DFT results

Formula & Symmetry & Functional & Result \\
\hline
TiLa3O & Pm-3m & SevenNet-0 (machine-learned potential) & unit cell volume (Z = 1) 135.5 Å³ \\
SrBaNI & R3m & WC & unit cell volume (hexagonal axes) 339.8 Å³; number of formula units Z 3 \\
RbYbPt3 & P-3m1 & r²SCAN & unit cell volume 234.7 Å³; number of atoms in the cell 10 \\
Hg2SeTe & R3m & PET-OMat-S (machine-learned potential) & unit cell volume (hexagonal axes, 12 atoms) 406.7 Å³ \\